Calculated properties

Formula, Space group, Case, Method, Remark, Surface energy per unit area [J/m^2]
Ni6Fe, C2/m, "(100) face, 8.2 Å film", DFT (PBEsol), doubtful: it includes the strain energy of another functional's geometry, 2.6
Hf2N2Po, Immm, (001) face, r2SCAN+rVV10, -, 0.6
Pt2ScSi, Cmcm, (132) face, DFT (r2SCAN), -, 1.8
Al5PAs4, R3m, "(11-20) face, 8.0 Å film", DFT (PBE), -, 0.7
CdHgS2, P3m1, "(11-20) surface, 6.2 Å film", PET-MAD-S 1.6 (machine-learned potential), -, 0.3
Al2NP, P3m1, "(11-20) face, 6.9 Å film", DFT (LDA), -, 0.6
PtBa, Pm-3m, (211) face, DFT (PBE), -, 0.5
Ta2HfC3, P-3m1, "(10-10) face, 11.1 Å film", DFT (PBE), -, 3.7
CuAl2-type NiTa2, I4/mcm, "(101) face, 9.4 Å film", EAM (force field), -, 2.3
LaPoF, P63/mmc, (10-10) face, r2SCAN+rVV10, -, 0.6
LaIrGa, P4/nmm, (001) surface, DFT (r2SCAN), -, 0.5
huebnerite WMnO4, -, "(001) face, 7.5 Å film", PW91, doubtful: it includes the strain energy of another functional's geometry, 1.0
MgSiSb2, Pna21, "(010) face, 13.5 Å film", DFT (PBE), -, 0.4
L12 Ir3Zr, -, "(111) face, 6.9 Å film", DFT (PBEsol), doubtful: it includes the strain energy of another functional's geometry, 2.8
LiNbO3-type TaLiO3, -, (01-12) face, DFT (r2SCAN), -, 1.1
hexagonal antiperovskite Ba3SbN, -, (11-20) face, r2SCAN+rVV10, -, 0.7
Na2MgSn, P63/mmc, "(10-10) surface, 13.0 Å film", DFT (PBE), doubtful: it includes the strain energy of another functional's geometry, 0.7
W2Ti, C2/m, "(100) face, 7.8 Å film", DFT (PBE), -, 2.9
BeUO4, Cmcm, (100) surface, r2SCAN+rVV10, -, 0.7
RbBaAl3Si, P4/nmm, (001) surface, DFT (r2SCAN), -, 0.1
antiperovskite ZnMn3N, Pm-3m, (100) face, DFT (r2SCAN), -, 1.3
Au4ThCs, P6/mmm, "(0001) face, another cut", DFT (r2SCAN), -, 0.5
AlSb, I-4m2, "(100) surface, 8.2 Å film", DFT (LDA), doubtful: it includes the strain energy of another functional's geometry, 0.7
NiY2BaO5, P4/mbm, "(001) face, no spin", DFT (r2SCAN), -, 1.6
NbAs2, C2/m, "(100) face, 12.2 Å film", DFT (PBE), doubtful: it includes the strain energy of another functional's geometry, 1.5
NiZrGe2, Pmn21, "(100) face, 7.9 Å film", PET-OMat-S (machine-learned potential), -, 1.2
Pd2LuSi2, I4/mmm, (001) face, DFT (r2SCAN), -, 1.8
BaSeS, Cc, "(010) face, 4.9 Å film", DFT (r2SCAN), doubtful: it includes the strain energy of another functional's geometry, 0.4
RhRu2, Cmcm, "(001) face, 6.4 Å film", DFT (r2SCAN), doubtful: it includes the strain energy of another functional's geometry, 2.7
orthorhombic MgGeN2, Pna21, "(100) surface, 8.3 Å film", PW91, doubtful: it includes the strain energy of another functional's geometry, 1.7
α-Sc, -, (10-11) face, DFT (PBE), -, 1.2
Li3OI, Cmcm, (151) face, r2SCAN+D4, -, 0.1